{"compound": "Ni3(BO3)2", "space_group": "Pnnm", "method": "r²SCAN+D4", "cell volume [Å³]": 198.4, "number of atoms in the cell": 22}
{"compound": "A15 trivanadium silicide", "method": "LAK", "volume of the unit cell (8 atoms) [Å³]": 106.2, "volume per atom [Å³]": 13.27}
{"compound": "BiPbP12", "space_group": "P-1", "method": "SevenNet-l3i5 (machine-learned potential)", "remark": "doubtful: it relaxed to a cell whose proportions differ from the given one's by over 8%", "unit cell volume (14 atoms) [Å³]": 270.6}
{"compound": "ZnCdO2", "space_group": "Cm", "method": "r²SCAN", "cell volume V [Å³]": 332.1, "number of atoms in the cell": 24}
{"compound": "BeLa2Sb2Te", "space_group": "P-6m2", "method": "PBE", "volume of the unit cell [Å³]": 234.6, "number of formula units Z": 1}
{"compound": "CsCl-type CsBr", "space_group": "Pm-3m", "method": "PBEsol", "unit-cell volume [Å³]": 75.93, "number of atoms in the cell": 2}
{"compound": "ZnFeO3", "space_group": "P-1", "method": "r²SCAN+U", "volume of the conventional unit cell (10 atoms) [Å³]": 100.7}
{"compound": "CSi7", "space_group": "Amm2", "method": "GFN1-xTB (tight binding)", "cell volume (Z = 2) [Å³]": 305.3}
{"compound": "Sn3STe5", "space_group": "R3", "method": "HSE06+D3(BJ)", "remark": "doubtful: it relaxed to a cell whose proportions differ from the given one's by over 8%", "cell volume (hexagonal axes, 27 atoms) [Å³]": 756.4}
{"compound": "Ga3AlN4", "space_group": "P3m1", "method": "PBEsol", "unit cell volume [Å³]": 89.21, "number of atoms in the cell": 8}
{"compound": "sodium tungstate", "space_group": "Fd-3m", "method": "optB88-vdW", "unit-cell volume (Z = 8) [Å³]": 761.6, "volume per atom [Å³]": 13.60}
{"compound": "InGaAlSb3", "space_group": "P3m1", "method": "LDA", "unit cell volume [Å³]": 180.4, "number of formula units Z": 1}
{"compound": "VIrSn", "space_group": "F-43m", "method": "LDA", "unit cell volume [Å³]": 212.6, "number of formula units Z": 4}
{"compound": "Ga2AlP2Sb", "space_group": "Cm", "method": "LDA", "volume of the conventional unit cell [Å³]": 268.6, "number of atoms in the cell": 12}
{"compound": "BaLaPuO6", "space_group": "P-31c", "method": "r²SCAN", "cell volume [Å³]": 329.4, "number of formula units Z": 2}
{"compound": "ordered Na0.75Li0.25Br0.25Cl0.75", "space_group": "R3m", "method": "PET-OMat-S (machine-learned potential)", "cell volume (hexagonal axes) [Å³]": 698.5, "number of atoms in the cell": 24}